r2SCAN gives GeMnNa2S4 [I-4] an energy above hull (E_hull) of 14 meV per atom, an energy of cohesion of 3.65 eV atom⁻¹ and a D_calc of 2.66 g/cm³.

r2SCAN+rVV10 gives the barium zinc zirconium sulfide Ba2ZnZrS5 [Cmc21] an energy above hull (E_hull) of 24 meV per atom, an energy of cohesion of 5.00 eV atom⁻¹ and a D_calc of 4.41 g/cm³.

r2SCAN predicts that the barium magnesium hydride Ba2MgH6 [P-3m1] has an energy above hull (E_hull) of 0.0 meV per atom, an energy of cohesion of 2.77 eV atom⁻¹ and a D_calc of 3.99 g/cm³.

r2SCAN+U predicts that the barium scandium molybdenum oxide Ba2ScMoO6 [I4/mmm] has an energy above hull (E_hull) of 0.0 meV per atom and a D_calc of 6.17 g/cm³.

r2SCAN+rVV10 predicts that C14H18F2N6O6 [P-1] has an energy above hull (E_hull) of 184 meV per atom, an energy of cohesion of 4.78 eV atom⁻¹ and a D_calc of 1.67 g/cm³.

r2SCAN gives the rubidium lead fluoride Rb2PbF4 [Pbam] an energy above hull (E_hull) of 20 meV per atom, an energy of cohesion of 3.86 eV atom⁻¹, a D_calc of 5.02 g/cm³ and a heat of formation with spin-orbit effects included of -2.686 eV atom⁻¹.

r2SCAN+rVV10 predicts that the chromium plutonium oxide CrPuO6 [C2] has an energy above hull (E_hull) of 42 meV per atom, an energy of cohesion of 5.26 eV atom⁻¹, a D_calc of 5.98 g/cm³ and a heat of formation with spin-orbit effects included of -2.229 eV atom⁻¹.

r2SCAN+U+rVV10 predicts that the francium sodium molybdenum bromide Fr2NaMoBr6 [Fm-3m] has an energy above hull (E_hull) of 0.0 meV per atom, a D_calc of 5.22 g/cm³ and a heat of formation with spin-orbit effects included of -1.572 eV atom⁻¹.

r2SCAN gives the copper magnesium rhodium fluoride CuMgRhF6 [P42nm] an energy above hull (E_hull) of 109 meV per atom, an energy of cohesion of 4.13 eV atom⁻¹ and a D_calc of 4.75 g/cm³.

r2SCAN predicts that silver disilicate [P2/c] has an energy above hull (E_hull) of 19 meV per atom, an energy of cohesion of 4.38 eV atom⁻¹ and a D_calc of 6.72 g/cm³. Experiment gives Ag6Si2O7 (P2/c) a density of 6.58 g/cm³ (monoclinic, single crystal).

r2SCAN+rVV10 predicts that the cesium dysprosium zinc telluride CsDyZnTe3 [Cmcm] (remark: 4f levels left out) has an energy above hull (E_hull) of 0.0 meV per atom, a D_calc of 5.81 g/cm³ and a heat of formation with spin-orbit effects included of -1.296 eV atom⁻¹. When it is measured, the density is 5.803 g/cm³ (orthorhombic, 153 K, calculated from X-ray cell).

r2SCAN+rVV10 predicts that C16H17F3N2O2 [P-1] has an energy above hull (E_hull) of 311 meV per atom, an energy of cohesion of 4.79 eV atom⁻¹ and a D_calc of 1.51 g/cm³.

r2SCAN+rVV10 gives C16H8F4N2S2 [P21/c] an energy above hull (E_hull) of 362 meV per atom, an energy of cohesion of 5.22 eV atom⁻¹ and a D_calc of 1.73 g/cm³.

r2SCAN+rVV10 predicts that C6H12CuN2O4 [P21/c] has an energy above hull (E_hull) of 153 meV per atom, an energy of cohesion of 4.43 eV atom⁻¹ and a D_calc of 2.00 g/cm³.

r2SCAN+U+rVV10 predicts that the potassium vanadium bromide KVBr3 [P63/mmc] has an energy above hull (E_hull) of 19 meV per atom and a D_calc of 3.79 g/cm³.

r2SCAN+rVV10 gives PdTe2Se4I2 [P-1] an energy above hull (E_hull) of 23 meV per atom, an energy of cohesion of 2.70 eV atom⁻¹, a D_calc of 5.53 g/cm³ and a heat of formation with spin-orbit effects included of -0.122 eV atom⁻¹.